When Y4Se2S (#166) is calculated with r2SCAN+rVV10, the elastic constant (C11) is 133 GPa, the elastic constant (C12) is 34.1 GPa, the elastic constant (C13) is 54.7 GPa, the elastic constant (C33) is 127 GPa, the elastic constant (C44) is 51.9 GPa and the elastic constant (C14) is 23.2 GPa. When C5H10N3O4P (#2) is calculated with r2SCAN+rVV10, the elastic constant (C24) is -1.0 GPa, the elastic constant (C25) is 0.2 GPa, the elastic constant (C26) is 0.4 GPa, the elastic constant (C34) is 6.2 GPa, the elastic constant (C35) is 1.9 GPa and the elastic constant (C36) is 0.7 GPa. We ran r2SCAN on Ba2ZnWO6 (#225) and found that its elastic constant (C11) is 190 GPa, its elastic constant (C12) is 119 GPa and its elastic constant (C44) is 90.3 GPa. When BaLaGa3O7 (Cmm2) is calculated with r2SCAN, the elastic constant (C44) is 30.3 GPa, the elastic constant (C55) is 45.8 GPa and the elastic constant (C66) is 44.1 GPa. When Y2HfIr2In3 (#38) is calculated with r2SCAN, the elastic constant (C11) is 117 GPa, the elastic constant (C12) is 89.2 GPa, the elastic constant (C13) is 74.7 GPa, the elastic constant (C22) is 149 GPa, the elastic constant (C23) is 74.6 GPa and the elastic constant (C33) is 175 GPa. When CaCuMg14O16 (#47) is calculated with r2SCAN, the elastic constant (C44) is 139 GPa, the elastic constant (C55) is 131 GPa and the elastic constant (C66) is 142 GPa. When LaAgIn2 (#63) is calculated with r2SCAN, the elastic constant (C44) is 29.1 GPa, the elastic constant (C55) is 50.5 GPa and the elastic constant (C66) is 19.6 GPa. We ran r2SCAN on M-fergusonite LuNbO4 and found that its elastic constant (C44) is 52.9 GPa, its elastic constant (C55) is 95.5 GPa, its elastic constant (C66) is 56.8 GPa, its elastic constant (C15) is 24.2 GPa, its elastic constant (C25) is -5.0 GPa and its elastic constant (C35) is -26.4 GPa. We ran r2SCAN on Cu3ScTe3 (#148) and found that its elastic constant (C11) is 92.8 GPa, its elastic constant (C12) is 33.6 GPa, its elastic constant (C13) is 28.2 GPa, its elastic constant (C33) is 97.3 GPa, its elastic constant (C44) is 15.8 GPa and its elastic constant (C14) is 2.9 GPa. When Ba2GdInSe5 (#36) is calculated with r2SCAN+rVV10, the elastic constant (C44) is 19.9 GPa, the elastic constant (C55) is 33.9 GPa and the elastic constant (C66) is 25.3 GPa. When Sr2CaPd4Ga3 (P-4m2) is calculated with r2SCAN, the elastic constant (C11) is 89.6 GPa, the elastic constant (C12) is 50.8 GPa, the elastic constant (C13) is 64.8 GPa, the elastic constant (C33) is 93.2 GPa, the elastic constant (C44) is 20.5 GPa and the elastic constant (C66) is 22.8 GPa. When ZnGaAsS (#160) is calculated with r2SCAN, the elastic constant (C11) is 140 GPa, the elastic constant (C12) is 45.4 GPa, the elastic constant (C13) is 36.6 GPa, the elastic constant (C33) is 149 GPa, the elastic constant (C44) is 35.8 GPa and the elastic constant (C14) is -12.8 GPa. When vacancy-ordered double perovskite Cs2PtCl6 is calculated with r2SCAN+rVV10, the elastic constant (C11) is 24.9 GPa, the elastic constant (C12) is 11.7 GPa and the elastic constant (C44) is 11.2 GPa. When Ba3Al5 (#194) is calculated with r2SCAN, the elastic constant (C11) is 68.7 GPa, the elastic constant (C12) is 8.7 GPa, the elastic constant (C13) is 29.2 GPa, the elastic constant (C33) is 52.7 GPa and the elastic constant (C44) is 20.6 GPa. When FrKN4 (I41/amd) is calculated with r2SCAN, the elastic constant (C11) is 60.6 GPa, the elastic constant (C12) is 1.1 GPa, the elastic constant (C13) is 4.1 GPa, the elastic constant (C33) is 40.5 GPa, the elastic constant (C44) is 1.3 GPa and the elastic constant (C66) is 3.8 GPa. We ran r2SCAN on Co2VSe4 (C2/m) and found that its elastic constant (C44) is 48.9 GPa, its elastic constant (C55) is 47.6 GPa, its elastic constant (C66) is 56.2 GPa, its elastic constant (C15) is -9.4 GPa, its elastic constant (C25) is -0.3 GPa and its elastic constant (C35) is 4.6 GPa. We ran r2SCAN on KNO2 (#14) and found that its elastic constant (C44) is 5.3 GPa, its elastic constant (C55) is 5.8 GPa, its elastic constant (C66) is 16.2 GPa, its elastic constant (C15) is 3.4 GPa, its elastic constant (C25) is -0.2 GPa and its elastic constant (C35) is 6.9 GPa. When ZrNi4Pt (#216) is calculated with r2SCAN, the elastic constant (C11) is 344 GPa, the elastic constant (C12) is 154 GPa and the elastic constant (C44) is 110 GPa. When ZrTaCu2Ge4 (#99) is calculated with r2SCAN, the elastic constant (C11) is 247 GPa, the elastic constant (C12) is 98.6 GPa, the elastic constant (C13) is 98.7 GPa, the elastic constant (C33) is 208 GPa, the elastic constant (C44) is 102 GPa and the elastic constant (C66) is 114 GPa. We ran r2SCAN+rVV10 on Ca6Sn2NSe (#225) and found that its elastic constant (C11) is 96.5 GPa, its elastic constant (C12) is 24.5 GPa and its elastic constant (C44) is 27.1 GPa. We ran r2SCAN+rVV10 on Y8PtTe4S3 (R-3m) and found that its elastic constant (C11) is 128 GPa, its elastic constant (C12) is 40.6 GPa, its elastic constant (C13) is 52.9 GPa, its elastic constant (C33) is 120 GPa, its elastic constant (C44) is 56.0 GPa and its elastic constant (C14) is -21.7 GPa. We ran r2SCAN+rVV10 on Sn2PO4 (#5) (remark: elastically unstable) and found that its elastic constant (C44) is -3.6 GPa, its elastic constant (C55) is 31.4 GPa, its elastic constant (C66) is 20.7 GPa, its elastic constant (C15) is 6.6 GPa, its elastic constant (C25) is -1.5 GPa and its elastic constant (C35) is -15.9 GPa. When BaMg3Pt (#221) is calculated with r2SCAN, the elastic constant (C11) is 102 GPa, the elastic constant (C12) is 17.0 GPa and the elastic constant (C44) is 13.8 GPa. We ran r2SCAN on Ag2PdIrF8 (P-1) and found that its elastic constant (C11) is 34.8 GPa, its elastic constant (C12) is 31.7 GPa, its elastic constant (C13) is 27.9 GPa, its elastic constant (C22) is 48.9 GPa, its elastic constant (C23) is 36.2 GPa and its elastic constant (C33) is 86.1 GPa.